formula	symmetry	method	result
Hg₃GeS₂F₆	C2/m	r2SCAN	electron density of states mass 0.62 m_e; effective density of conduction states at 300 K 1.2e+19 per cm³; distance to the next conduction band 1.88 eV; hole mass 2.8 m_e; hole density of states mass 4.7 m_e; effective density of valence states at 300 K 2.5e+20 per cm³
C₂₂H₄₄N₂O₄	P1̄	r²SCAN+rVV10	electron density of states mass 3.0 m_e; effective density of conduction states at 300 K 1.3e+20 per cm³; distance to the next conduction band 0.23 eV; hole mass 4.6 m_e; hole density of states mass 6.0 m_e; effective density of valence states at 300 K 3.7e+20 per cm³
BaBi(BF₄)F₆	Pnma	r2SCAN	electron density of states mass 2.1 m_e; effective density of conduction states at 300 K 7.8e+19 per cm³; distance to the next conduction band 0.05 eV; hole density of states mass 18 m_e; effective density of valence states at 300 K 1.8e+21 per cm³; distance to the next valence band 0.00 eV
CsSc(HPO₄)₂	P2₁/c	r2SCAN	electron density of states mass 16 m_e; effective density of conduction states at 300 K 1.6e+21 per cm³; distance to the next conduction band 0.00 eV; hole mass 7.1 m_e; hole density of states mass 5.6 m_e; effective density of valence states at 300 K 3.3e+20 per cm³
Rb₃PuF₆	P2₁/c	r2SCAN	electron density of states mass 26 m_e; effective density of conduction states at 300 K 3.2e+21 per cm³; distance to the next conduction band of its spin 0.00 eV; distance to the conduction bottom of the other spin 0.44 eV; hole density of states mass 27 m_e; effective density of valence states at 300 K 3.6e+21 per cm³
C₁₁H₁₂ClFN₂O₂	P1̄	r²SCAN+rVV10	electron density of states mass 7.3 m_e; effective density of conduction states at 300 K 5e+20 per cm³; distance to the next conduction band 0.01 eV; hole mass 7.2 m_e; hole density of states mass 9.6 m_e; effective density of valence states at 300 K 7.5e+20 per cm³
Sr₁₀Fe₅WMo₄O₃₀	P1̄	r²SCAN+U	electron density of states mass 3.6 m_e; effective density of conduction states at 300 K 1.7e+20 per cm³; distance to the next conduction band of its spin 0.05 eV; hole mass 4.4 m_e; hole density of states mass 4.4 m_e; effective density of valence states at 300 K 2.4e+20 per cm³
FrLiMgPo₂	I4̄m2	r²SCAN+rVV10	electron density of states mass 0.15 m_e; effective density of conduction states at 300 K 1.4e+18 per cm³; distance to the next conduction band 1.13 eV; hole mass 1.5 m_e; hole density of states mass 4.5 m_e; effective density of valence states at 300 K 2.4e+20 per cm³
Ca2MnTa2O8	C2/c	r²SCAN+U	electron density of states mass 8.0 m_e; effective density of conduction states at 300 K 5.6e+20 per cm³; distance to the next conduction band of its spin 0.00 eV; hole mass 11 m_e; hole density of states mass 12 m_e; effective density of valence states at 300 K 1e+21 per cm³
Ga4SiO8	C2/m	r2SCAN	electron density of states mass 0.32 m_e; effective density of conduction states at 300 K 4.6e+18 per cm³; distance to the next conduction band 2.36 eV; hole mass 5.7 m_e; hole density of states mass 7.5 m_e; effective density of valence states at 300 K 5.2e+20 per cm³
C₁₀H₁₆Br₄Se	C2/c	r²SCAN+rVV10	electron density of states mass 14 m_e; effective density of conduction states at 300 K 1.3e+21 per cm³; distance to the next conduction band 0.00 eV; hole mass 4.7 m_e; hole density of states mass 4.4 m_e; effective density of valence states at 300 K 2.3e+20 per cm³
SrCa2V2O8	R-3	r2SCAN	electron density of states mass 11 m_e; effective density of conduction states at 300 K 8.6e+20 per cm³; distance to the next conduction band 0.08 eV; hole mass 4.5 m_e; hole density of states mass 14 m_e; effective density of valence states at 300 K 1.3e+21 per cm³
KCe₂InBr₈	P2/m	r²SCAN+U	electron density of states mass 20 m_e; effective density of conduction states at 300 K 2.2e+21 per cm³; distance to the next conduction band of its spin 0.01 eV; hole mass 2.1 m_e; hole density of states mass 1.9 m_e; effective density of valence states at 300 K 6.6e+19 per cm³
Na5GeP3	P21/c	r2SCAN	electron density of states mass 3.1 m_e; effective density of conduction states at 300 K 1.4e+20 per cm³; distance to the next conduction band 0.00 eV; hole mass 2.2 m_e; hole density of states mass 3.7 m_e; effective density of valence states at 300 K 1.8e+20 per cm³
LiBH₃	C2/m	r2SCAN	electron density of states mass 1.9 m_e; effective density of conduction states at 300 K 6.4e+19 per cm³; distance to the next conduction band 1.20 eV; hole mass 1.2 m_e; hole density of states mass 1.9 m_e; effective density of valence states at 300 K 6.7e+19 per cm³
Ca₁₀(AsO₄)₆Se	P3̄	r2SCAN	electron density of states mass 0.46 m_e; effective density of conduction states at 300 K 7.8e+18 per cm³; distance to the next conduction band 1.32 eV; hole mass 19 m_e; hole density of states mass 16 m_e; effective density of valence states at 300 K 1.6e+21 per cm³
Ca₂Ag₃AsO₆	C2/m	r2SCAN	electron density of states mass 0.53 m_e; effective density of conduction states at 300 K 9.7e+18 per cm³; distance to the next conduction band 2.95 eV; hole mass 1.7 m_e; hole density of states mass 2.1 m_e; effective density of valence states at 300 K 7.9e+19 per cm³
Eu₂TeI₂	P3̄m1	r²SCAN+rVV10	electron density of states mass 0.69 m_e; effective density of conduction states at 300 K 1.4e+19 per cm³; distance to the next conduction band of its spin 1.55 eV; distance to the conduction bottom of the other spin 0.47 eV; hole mass 5.8 m_e; hole density of states mass 5.3 m_e
BaGeOF₄	Pbcm	r2SCAN	electron density of states mass 0.58 m_e; effective density of conduction states at 300 K 1.1e+19 per cm³; distance to the next conduction band 0.47 eV; hole mass 2.0 m_e; hole density of states mass 7.6 m_e; effective density of valence states at 300 K 5.2e+20 per cm³
Pb₈MnFe₂F₂₄	P2₁/c	r²SCAN+U	electron density of states mass 24 m_e; effective density of conduction states at 300 K 2.9e+21 per cm³; distance to the next conduction band of its spin 0.00 eV; distance to the conduction bottom of the other spin 1.83 eV; hole density of states mass 10 m_e; effective density of valence states at 300 K 8e+20 per cm³
V₄O₇F₅	P1	r²SCAN+U	electron density of states mass 6.1 m_e; effective density of conduction states at 300 K 3.8e+20 per cm³; distance to the next conduction band of its spin 0.06 eV; hole density of states mass 30 m_e; effective density of valence states at 300 K 4.2e+21 per cm³; distance to the next valence band of its spin 1.15 eV
CePS4	I41/acd	r2SCAN	electron density of states mass 28 m_e; effective density of conduction states at 300 K 3.6e+21 per cm³; distance to the next conduction band of its spin 0.00 eV; hole density of states mass 23 m_e; effective density of valence states at 300 K 2.7e+21 per cm³; distance to the next valence band of its spin 0.00 eV
NaZn₂AlSe₄	I4̄2m	r²SCAN+rVV10	electron density of states mass 0.18 m_e; effective density of conduction states at 300 K 1.9e+18 per cm³; distance to the next conduction band 1.14 eV; hole mass 0.96 m_e; hole density of states mass 1.1 m_e; effective density of valence states at 300 K 2.9e+19 per cm³
KSbSeS	C2	r²SCAN+rVV10	electron density of states mass 1.1 m_e; effective density of conduction states at 300 K 3e+19 per cm³; distance to the next conduction band 0.09 eV; hole mass 0.92 m_e; hole density of states mass 0.95 m_e; effective density of valence states at 300 K 2.3e+19 per cm³
HoYAg₂Te₄	Cmm2	r²SCAN+rVV10	electron density of states mass 0.76 m_e; effective density of conduction states at 300 K 1.7e+19 per cm³; distance to the next conduction band 0.05 eV; hole mass 0.44 m_e; hole density of states mass 0.43 m_e; effective density of valence states at 300 K 7e+18 per cm³
NaCa₂GaCl₆	R3	r²SCAN+rVV10	electron density of states mass 1.1 m_e; effective density of conduction states at 300 K 2.8e+19 per cm³; distance to the next conduction band 1.08 eV; hole mass 5.3 m_e; hole density of states mass 7.3 m_e; effective density of valence states at 300 K 5e+20 per cm³
AgPb(CO₃)₂	C2/c	r2SCAN	electron density of states mass 6.1 m_e; effective density of conduction states at 300 K 3.8e+20 per cm³; distance to the next conduction band of its spin 0.00 eV; hole mass 2.1 m_e; hole density of states mass 7.1 m_e; effective density of valence states at 300 K 4.8e+20 per cm³
YAgW2O8	P-1	r2SCAN	electron density of states mass 3.0 m_e; effective density of conduction states at 300 K 1.3e+20 per cm³; distance to the next conduction band 0.62 eV; hole mass 1.6 m_e; hole density of states mass 1.8 m_e; effective density of valence states at 300 K 6.1e+19 per cm³
Sr₄Th₃PuN₈	R3̄m	r2SCAN	electron density of states mass 6.3 m_e; effective density of conduction states at 300 K 4e+20 per cm³; distance to the next conduction band of its spin 0.00 eV; distance to the conduction bottom of the other spin 0.06 eV; hole mass 0.63 m_e; hole density of states mass 0.52 m_e
TlCaFeCl₅	C2/c	r²SCAN+U+rVV10	electron density of states mass 17 m_e; effective density of conduction states at 300 K 1.7e+21 per cm³; distance to the next conduction band of its spin 0.30 eV; hole mass 13 m_e; hole density of states mass 8.6 m_e; effective density of valence states at 300 K 6.3e+20 per cm³
BaMn₂FeSi₂O₉	C2	r²SCAN+U	electron density of states mass 3.2 m_e; effective density of conduction states at 300 K 1.5e+20 per cm³; distance to the next conduction band of its spin 0.52 eV; distance to the conduction bottom of the other spin 2.29 eV; hole mass 27 m_e; hole density of states mass 8.9 m_e
LuUO₄	R3̄m	r²SCAN+U	electron density of states mass 8.8 m_e; effective density of conduction states at 300 K 6.5e+20 per cm³; distance to the next conduction band of its spin 0.01 eV; hole mass 6.3 m_e; hole density of states mass 8.2 m_e; effective density of valence states at 300 K 5.9e+20 per cm³